Simulation summary

| crystal | symmetry | method | result |
|---|---|---|---|
| Ba2RhIrO6 | C2/m | DFT-r2SCAN | occupation n_2p per O atom 5.0; occupied O 2p band center relative to the valence band maximum -3.84 eV |
| RbU(PO4)2 | P-3m1 | r2SCAN+U | occupation n_3p per P atom 1.0; occupied P 3p band center relative to the valence band maximum -4.79 eV; occupation n_2p per O atom 4.9; occupied O 2p band center relative to the valence band maximum -2.67 eV |
| TaZn2In | P4/mmm | DFT-r2SCAN | occupation n_5d per Ta atom 4.8; mean energy of the filled tantalum 5d states measured from the Fermi level -2.35 eV; occupation n_3d per Zn atom 9.9; mean energy of the filled zinc 3d states measured from the Fermi level -7.83 eV; occupation n_5s per In atom 1.3; mean energy of the filled indium 5s states measured from the Fermi level -7.02 eV |
| YMn2AsN | Cmcm | DFT-r2SCAN | occupation n_4d per Y atom 1.8; mean energy of the filled yttrium 4d states measured from the Fermi level -3.14 eV; occupation n_3d per Mn atom 5.6; mean energy of the filled manganese 3d states measured from the Fermi level -2.87 eV; occupation n_4s per As atom 1.6; mean energy of the filled arsenic 4s states measured from the Fermi level -12.32 eV |
| TlPbCuAs2S5 | P-1 | DFT-r2SCAN | occupation n_6s per Tl atom 1.9; occupied Tl 6s band center relative to the valence band maximum -4.61 eV; occupation n_6p per Tl atom 0.9; occupation n_6s per Pb atom 1.9; occupied Pb 6s band center relative to the valence band maximum -7.19 eV; occupation n_6p per Pb atom 1.5 |
| SrAuSb | P-6m2 | r2SCAN+rVV10 | occupation n_5d per Au atom 9.8; mean energy of the filled gold 5d states measured from the Fermi level -5.11 eV; occupation n_5s per Sb atom 1.7; mean energy of the filled antimony 5s states measured from the Fermi level -9.77 eV; occupation n_5p per Sb atom 4.4; mean energy of the filled antimony 5p states measured from the Fermi level -2.89 eV |
| KAmO2(CO3) | P63/mmc | DFT-r2SCAN | occupation n_2p per C atom 1.4; occupied C 2p band center relative to the valence band maximum -8.11 eV; occupation n_2p per O atom 4.5; occupied O 2p band center relative to the valence band maximum -4.97 eV |
| SnTa(PO4)3 | R3c | DFT-r2SCAN | occupation n_3p per P atom 1.0; occupied P 3p band center relative to the valence band maximum -5.18 eV; occupation n_2p per O atom 5.0; occupied O 2p band center relative to the valence band maximum -2.85 eV |
| BaCoP2O7 | P21/c | r2SCAN+U | occupation n_5p per Ba atom 5.9; occupied Ba 5p band center relative to the valence band maximum -10.37 eV; occupation n_3d per Co atom 7.2; occupied Co 3d band center relative to the valence band maximum -2.45 eV; occupation n_3p per P atom 1.1; occupied P 3p band center relative to the valence band maximum -5.67 eV |
| Ca2YSbO6 | R-3 | DFT-r2SCAN | occupation n_4d per Y atom 1.3; occupied Y 4d band center relative to the valence band maximum -2.20 eV; occupation n_5s per Sb atom 0.7; occupied Sb 5s band center relative to the valence band maximum -7.01 eV; occupation n_5p per Sb atom 1.1; occupied Sb 5p band center relative to the valence band maximum -3.86 eV |
| Sr4SnAt4 | C2/m | r2SCAN+rVV10 | occupation n_5s per Sn atom 1.7; occupied Sn 5s band center relative to the valence band maximum -6.41 eV; occupation n_5p per Sn atom 4.6; occupied Sn 5p band center relative to the valence band maximum -0.81 eV; occupation n_6p per At atom 5.7; occupied At 6p band center relative to the valence band maximum -4.22 eV |
| Nb12NiAl3 | Pmmm | DFT-r2SCAN | occupation n_4d per Nb atom 4.3; mean energy of the filled niobium 4d states measured from the Fermi level -1.96 eV; occupation n_3d per Ni atom 8.7; mean energy of the filled nickel 3d states measured from the Fermi level -2.31 eV; occupation n_3p per Al atom 2.2; mean energy of the filled aluminum 3p states measured from the Fermi level -2.56 eV |
| LiGa(NH2)4 | P21/c | r2SCAN+rVV10 | occupation n_1s per H atom 0.4; occupied H 1s band center relative to the valence band maximum -5.53 eV |
| YPd2Al2 | P4/nmm | DFT-r2SCAN | occupation n_4d per Y atom 1.9; mean energy of the filled yttrium 4d states measured from the Fermi level -2.25 eV; occupation n_4d per Pd atom 9.3; mean energy of the filled palladium 4d states measured from the Fermi level -3.82 eV; occupation n_3p per Al atom 2.2; mean energy of the filled aluminum 3p states measured from the Fermi level -2.88 eV |
| EuScSi2O7 | C2 | DFT-r2SCAN | occupation n_5d per Eu atom 1.1; occupied Eu 5d band center relative to the valence band maximum -3.12 eV; occupation n_4f per Eu atom 6.2; occupied Eu 4f band center relative to the valence band maximum -0.88 eV; occupation n_3d per Sc atom 1.1; occupied Sc 3d band center relative to the valence band maximum -3.06 eV |
| DyCrB4 | Pbam | DFT-r2SCAN | occupation n_5d per Dy atom 2.1; mean energy of the filled dysprosium 5d states measured from the Fermi level -4.03 eV; occupation n_3d per Cr atom 4.9; mean energy of the filled chromium 3d states measured from the Fermi level -2.60 eV; occupation n_2p per B atom 2.5; mean energy of the filled boron 2p states measured from the Fermi level -4.38 eV |
| La4NiRh2 | Fdd2 | DFT-r2SCAN | occupation n_5d per La atom 2.1; mean energy of the filled lanthanum 5d states measured from the Fermi level -2.06 eV; occupation n_4f per La atom 0.2; mean energy of the filled lanthanum 4f states measured from the Fermi level -2.05 eV; occupation n_3d per Ni atom 8.9; mean energy of the filled nickel 3d states measured from the Fermi level -1.98 eV |
| Y2Au4Zn3In | P-4m2 | DFT-r2SCAN | occupation n_4d per Y atom 2.2; mean energy of the filled yttrium 4d states measured from the Fermi level -2.41 eV; occupation n_5d per Au atom 9.7; mean energy of the filled gold 5d states measured from the Fermi level -5.04 eV; occupation n_3d per Zn atom 10; mean energy of the filled zinc 3d states measured from the Fermi level -7.58 eV |
| CsAuThTe3 | Cmcm | r2SCAN+rVV10 | occupation n_5p per Cs atom 6.0; occupied Cs 5p band center relative to the valence band maximum -8.69 eV; occupation n_5d per Au atom 9.7; occupied Au 5d band center relative to the valence band maximum -3.93 eV; occupation n_6d per Th atom 2.5; occupation n_5f per Th atom 0.6 |
| Sr3Fe2IrO9 | P-3m1 | r2SCAN+U | occupation n_3d per Fe atom 5.7; occupied Fe 3d band center relative to the valence band maximum -5.26 eV; occupation n_5d per Ir atom 6.0; occupied Ir 5d band center relative to the valence band maximum -5.08 eV; occupation n_2p per O atom 5.1; occupied O 2p band center relative to the valence band maximum -2.63 eV |
| BiPdTe | Pmn21 | r2SCAN+rVV10 | occupation n_5s per Te atom 1.8; mean energy of the filled tellurium 5s states measured from the Fermi level -11.73 eV; occupation n_5p per Te atom 4.2; mean energy of the filled tellurium 5p states measured from the Fermi level -3.42 eV |
| CaLaPtAg | Amm2 | DFT-r2SCAN | occupation n_5d per La atom 2.3; mean energy of the filled lanthanum 5d states measured from the Fermi level -2.40 eV; occupation n_4f per La atom 0.2; mean energy of the filled lanthanum 4f states measured from the Fermi level -2.20 eV; occupation n_5d per Pt atom 9.1; mean energy of the filled platinum 5d states measured from the Fermi level -3.20 eV |
| K2Ge3Te5 | C2/m | r2SCAN+rVV10 | occupation n_3p per K atom 6.0; occupied K 3p band center relative to the valence band maximum -14.33 eV; occupation n_4s per Ge atom 1.7; occupied Ge 4s band center relative to the valence band maximum -7.71 eV; occupation n_4p per Ge atom 2.2; occupation n_5s per Te atom 1.8 |
| FrCuScF6 | Imma | DFT-r2SCAN | occupation n_3d per Cu atom 9.1; occupied Cu 3d band center relative to the valence band maximum -2.16 eV; occupation n_3d per Sc atom 1.0; occupied Sc 3d band center relative to the valence band maximum -5.01 eV; occupation n_2p per F atom 5.7; occupied F 2p band center relative to the valence band maximum -4.31 eV |